{"formula": "Y5Te5Se2", "sg": "C2/m", "xc": "r2SCAN+rVV10", "energy above hull [meV/atom]": 33, "cohesive energy [eV/atom]": 5.10, "states at Fermi level [per eV per atom]": 0.16, "unenhanced Sommerfeld coefficient [mJ/(mol K²)]": 4.6, "density [g/cm³]": 5.74, "formation energy with spin-orbit coupling [eV/atom]": -1.791}
{"formula": "Pd12Ga3Sb", "sg": "P4/mmm", "xc": "r²SCAN", "energy above hull [meV/atom]": 50, "cohesive energy [eV/atom]": 4.21, "states at Fermi level [per eV per atom]": 0.69, "unenhanced Sommerfeld coefficient [mJ/(mol K²)]": 25.9, "density [g/cm³]": 11.09, "formation energy with spin-orbit coupling [eV/atom]": -0.437}
{"formula": "Ba2Ir3PdSb4", "sg": "P-4m2", "xc": "r²SCAN", "energy above hull [meV/atom]": 27, "cohesive energy [eV/atom]": 4.64, "states at Fermi level [per eV per atom]": 0.55, "unenhanced Sommerfeld coefficient [mJ/(mol K²)]": 13.0, "density [g/cm³]": 10.24, "formation energy with spin-orbit coupling [eV/atom]": -0.651}
{"formula": "WPd4Pt4", "sg": "I4/mmm", "xc": "r²SCAN", "energy above hull [meV/atom]": 0.0, "cohesive energy [eV/atom]": 5.41, "states at Fermi level [per eV per atom]": 0.94, "unenhanced Sommerfeld coefficient [mJ/(mol K²)]": 19.98, "density [g/cm³]": 16.99, "formation energy with spin-orbit coupling [eV/atom]": -0.169}
{"formula": "Mg4Ag15Al", "sg": "P4/mmm", "xc": "r²SCAN", "energy above hull [meV/atom]": 13, "cohesive energy [eV/atom]": 2.78, "states at Fermi level [per eV per atom]": 0.29, "unenhanced Sommerfeld coefficient [mJ/(mol K²)]": 13.4, "density [g/cm³]": 8.36}
{"formula": "HfMnAl5", "sg": "P4/mmm", "xc": "r²SCAN", "energy above hull [meV/atom]": 66, "cohesive energy [eV/atom]": 4.23, "states at Fermi level [per eV per atom]": 0.27, "unenhanced Sommerfeld coefficient [mJ/(mol K²)]": 4.48, "density [g/cm³]": 5.27, "formation energy with spin-orbit coupling [eV/atom]": -0.296}
{"formula": "Ca2LaPt3", "sg": "Cmmm", "xc": "r²SCAN", "energy above hull [meV/atom]": 46, "cohesive energy [eV/atom]": 5.23, "states at Fermi level [per eV per atom]": 0.34, "unenhanced Sommerfeld coefficient [mJ/(mol K²)]": 4.86, "density [g/cm³]": 10.07, "formation energy with spin-orbit coupling [eV/atom]": -0.982}
{"formula": "ZrTa2Rh", "sg": "P4mm", "xc": "r²SCAN", "energy above hull [meV/atom]": 107, "cohesive energy [eV/atom]": 7.09, "states at Fermi level [per eV per atom]": 0.56, "unenhanced Sommerfeld coefficient [mJ/(mol K²)]": 5.24, "density [g/cm³]": 12.95, "formation energy with spin-orbit coupling [eV/atom]": -0.337}